ullmannite-type IrSbSe was studied in r2SCAN, where its volume of the unit cell equals 241.7 Å³ and its number of formula units Z equals 4.

rhombohedral silver aluminum disulfide (space group No. 160) was studied in SCAN, where its unit cell volume (hexagonal axes) equals 219.3 Å³ and its number of atoms in the cell equals 12.

Within PET-OMat-S (machine-learned potential), Ti2Nb2CN3 (space group Imm2) is found to have a unit-cell volume of 168.1 Å³ and a number of formula units Z of 2.

orthorhombic CoNiSi$_2$ (space group No. 25) was studied in SevenNet-l3i5 (machine-learned potential), where its volume of the unit cell (Z = 1) equals 45.39 Å³.

Within LDA, triclinic Ge$_3$N$_4$O$_2$Si (space group No. 1) is found to have a unit-cell volume of 130.4 Å³, a number of formula units Z of 1 and a volume per atom of 13.04 Å³.

Within r2SCAN+rVV10, orthorhombic O$_3$PdSr$_2$ (space group No. 71) is found to have a unit cell volume (12 atoms) of 178.7 Å³.

Pb2HgZn3O6 (space group P3m1) was studied in MACE-MPA-0 (machine-learned potential), where its conventional cell volume (12 atoms) equals 195.0 Å³.

rhombohedral Al$_6$MoO$_{12}$ (space group No. 148) was studied in PBEsol, where its unit cell volume (hexagonal axes) equals 516.2 Å³, its number of formula units Z equals 3 and its volume per atom equals 9.057 Å³.